rhombohedral Ca₂LaNi₉ in R3̄m, #166 by r²SCAN => unit cell volume (hexagonal axes, Z = 3) 521.6 Å³
RbLiCeO3 in Cmcm by r²SCAN => cell volume (Z = 4) 392.6 Å³, volume per atom 16.36 Å³
orthorhombic Ca₅Mg₃C₁₆ in Fmmm, #69 by GGA-PBEsol => volume of the unit cell (96 atoms) 1469 Å³
monoclinic AlBSbAs in Pm, #6 by GGA-PBEsol => conventional cell volume (Z = 4) 330.4 Å³
cubic vacancy-ordered double perovskite Rb₂SnI₆ by GGA-PBE => unit-cell volume (Z = 4) 1675 Å³
rhombohedral BAl₄As₃Sb₂ in R3m, #160 by PET-OMat-S (machine-learned potential) => cell volume (hexagonal axes, Z = 3) 727.6 Å³
monoclinic Hf₂TiPd₄As₄ in Pm, #6 by r²SCAN => cell volume V (11 atoms) 193.1 Å³
orthorhombic Mo₂RhIr in Pmmm, #47 by DFT-LDA => unit cell volume (Z = 1) 56.85 Å³, volume per atom 14.21 Å³
orthorhombic Hf₅C₄N in Immm, #71 by r²SCAN+D3(BJ)-ATM => cell volume (Z = 2) 245.1 Å³
triclinic Au₂Sc₃F₁₅ in P1̄, #2 by r²SCAN+rVV10 => cell volume V 1408 Å³, number of atoms in the cell 80, volume per atom 17.60 Å³
Cs2Pd2Hg in Immm by r²SCAN => cell volume V (Z = 2) 307.5 Å³
monoclinic MgCu₂SiTe₃S in Pc, #7 by r²SCAN => cell volume 403.3 Å³, number of atoms in the cell 16, volume per atom 25.21 Å³
Si3Se4 in Pbam by GGA-PBEsol (remark: doubtful: it relaxed to a cell whose proportions differ from the given one's by over 8%) => cell volume 286.6 Å³, number of formula units Z 2
wurtzite InP in P63mc by GGA-PBE => unit cell volume 105.9 Å³, number of formula units Z 2
tetragonal ScNbMn₂ in P4/mmm, #123 by SevenNet-0 (machine-learned potential) => cell volume V 59.41 Å³, number of formula units Z 1, volume per atom 14.85 Å³
trigonal SnCl₃ in P3̄1m, #162 by PBE+D3(BJ) => unit cell volume (8 atoms) 221.7 Å³
orthorhombic ordered Ge₀.₃₇₅Si₀.₆₂₅ in Amm2, #38 by PET-OMAD-S (machine-learned potential) => volume of the unit cell (16 atoms) 334.5 Å³
cubic Pt₂CuIn in Fm3̄m, #225 by DFT-LDA => unit cell volume (16 atoms) 239.5 Å³, volume per atom 14.97 Å³
rhombohedral Ag₅Sn in R32, #155 by PET-OMat-S (machine-learned potential) => conventional cell volume (hexagonal axes) 337.7 Å³, number of atoms in the cell 18
monoclinic PtNi₃ in P2/m, #10 by MEAM (force field) (remark: doubtful: it relaxed to a cell whose proportions differ from the given one's by over 8%) => unit cell volume 49.51 Å³, number of formula units Z 1
CdZn3O4 in R-3m by SevenNet-0+D3(BJ) (machine-learned potential) => cell volume V (hexagonal axes) 258.2 Å³, number of atoms in the cell 24
tetragonal SrLiSeF in P4/nmm, #129 by GGA-PBEsol => unit cell volume 148.9 Å³, number of atoms in the cell 8, volume per atom 18.61 Å³
tetragonal Sc₂FeAg in P4/mmm, #123 by GGA-PBEsol => volume of the unit cell (Z = 1) 67.36 Å³
Al7GaTe3Se3S2 in Pm by PET-OMAD-S+D3(BJ) (machine-learned potential) => unit cell volume 392.3 Å³, number of formula units Z 1